Calculated properties

cubic Zn$_4$B$_6$O$_{12}$Se (I$\bar{4}$3m, No. 217) was studied in r²SCAN, where its electron Frohlich coupling equals 1.61, its electron polaron binding equals 134 meV, its electron polaron mass equals 0.65 m_e, its hole Frohlich coupling equals 3.97 and its hole polaron binding equals 341 meV.
LaLuO3 (Pnma) was studied in r²SCAN, where its electron Frohlich coupling equals 5.14, its electron polaron binding equals 327 meV, its hole Frohlich coupling equals 3.96, its hole polaron binding equals 246 meV and its mean longitudinal polar phonon equals 59 meV.